Simulation summary

Calculations on iron monoaluminide (FeAl) (#74) with DFT (PBEsol) yield a unit cell volume (Z = 4) of 97.46 Å³.

Calculations on CaIrBe (#74) with r2SCAN meta-GGA yield a cell volume (Z = 4) of 191.4 Å³.

With rMS-RPBEl, we obtain for Mg3PbSe4 (#121) a conventional cell volume (Z = 2) of 483.9 Å³.

Calculations on Ti11Mo5N15 (#99) with DFT (PBEsol) yield a volume of the conventional unit cell of 299.2 Å³ and a number of atoms in the cell of 31.

Calculations on Pu2Ni2In (P4/mbm) with DFT (PBEsol) (remark: not the ground state) yield a volume of the conventional unit cell (10 atoms) of 188.7 Å³ and a volume per atom of 18.87 Å³.

With vdW-DF3-opt2, we obtain for PtGa (Pm-3m) a conventional cell volume (Z = 1) of 29.99 Å³.

With r2SCANh, we obtain for Au4SiO8 (P-4m2) a cell volume of 179.7 Å³, a number of atoms in the cell of 13 and a volume per atom of 13.82 Å³.

With r2SCAN meta-GGA, we obtain for Ta4Rh2N (#227) a unit cell volume of 1661 Å³ and a number of atoms in the cell of 112.

Calculations on Cs4CaSn3Br12 (#229) with r2SCAN+rVV10 yield a volume of the unit cell (40 atoms) of 1527 Å³.

Calculations on TaW6Al (#123) with r2SCAN meta-GGA yield a conventional cell volume of 128.4 Å³, a number of atoms in the cell of 8 and a volume per atom of 16.05 Å³.

Calculations on rutile-type zirconium(IV) oxide with PET-OMat-S+D3(BJ) (machine-learned potential) yield a unit cell volume of 77.33 Å³, a number of atoms in the cell of 6 and a volume per atom of 12.89 Å³.

Calculations on GeBiTe3 (P21/m) with DFT-LDA yield a conventional cell volume of 293.2 Å³ and a number of atoms in the cell of 10.

Calculations on FeRh3Ga2 (#123) with HSE06 hybrid DFT yield a unit cell volume of 80.96 Å³ and a number of formula units Z of 1.

Calculations on Ba2ZrTiO6 (#99) with DFT (PBEsol) yield a cell volume of 136.0 Å³ and a number of formula units Z of 1.

With DFT (PBEsol), we obtain for lithium orthomolybdate (Li2MoO4) (#2) a cell volume of 188.0 Å³ and a number of atoms in the cell of 14.

Calculations on Ag2Nb(S2)(P2S6) (#62) with DFT (PBE) yield a unit-cell volume of 2319 Å³, a number of atoms in the cell of 104 and a volume per atom of 22.30 Å³.

Calculations on ZrHf5C6 (#12) with DFT (PBEsol) yield a unit-cell volume of 296.6 Å³ and a number of atoms in the cell of 24.

Calculations on Ba2CaPd3O6 (Fmmm) with r2SCAN meta-GGA yield a unit-cell volume (96 atoms) of 1512 Å³ and a volume per atom of 15.75 Å³.

With r2SCAN+rVV10, we obtain for In3Se2 (Fdd2) a cell volume V of 1020 Å³, a number of atoms in the cell of 40 and a volume per atom of 25.49 Å³.

With r2SCAN+rVV10, we obtain for AgMo3 (#221) a unit cell volume (Z = 1) of 62.56 Å³.

Calculations on strontium iron niobate (Sr2FeNbO6) (#14) with PET-OMat-S (machine-learned potential) (remark: not the ground state; doubtful) yield a volume of the unit cell of 250.4 Å³, a number of formula units Z of 2 and a volume per atom of 12.52 Å³.

Calculations on Ga4NP2Sb (#25) with HSE06 hybrid DFT yield a cell volume V of 156.6 Å³ and a number of formula units Z of 1.

With r2SCAN+SOC, we obtain for Ca2RuRhN2 (#47) a unit cell volume of 94.81 Å³, a number of atoms in the cell of 6 and a volume per atom of 15.80 Å³.

Calculations on Co2Pd2SiGe (#187) with PET-OMat-S (machine-learned potential) (remark: not the ground state) yield a volume of the unit cell of 79.33 Å³ and a number of atoms in the cell of 6.

Calculations on CdHg2S2Se (R3m) with DFT (PBEsol) yield a volume of the unit cell (hexagonal axes, 18 atoms) of 475.4 Å³.

Calculations on Ga4AsP3 (P-43m) with HSE06 hybrid DFT yield a unit cell volume (8 atoms) of 167.9 Å³ and a volume per atom of 20.99 Å³.

Calculations on HgPb2Sn (#8) with PET-OMat-S (machine-learned potential) (remark: doubtful) yield a cell volume of 237.4 Å³, a number of formula units Z of 2 and a volume per atom of 29.67 Å³.

Calculations on CuCoO2 (C2/m) with r2SCAN meta-GGA yield a conventional cell volume (Z = 2) of 78.24 Å³.

Calculations on Mg3MnO4 (Pmmm) with DFT (PBEsol) yield a unit cell volume (Z = 1) of 77.44 Å³ and a volume per atom of 9.680 Å³.

Calculations on Sc2O (#141) with r2SCAN meta-GGA yield a cell volume V (12 atoms) of 186.1 Å³.

Calculations on MoReS4 (#8) with optB88-vdW yield a cell volume (12 atoms) of 218.8 Å³ and a volume per atom of 18.24 Å³.

With optB88-vdW, we obtain for HfSiS (P4/nmm) a cell volume V of 100.4 Å³ and a number of formula units Z of 2.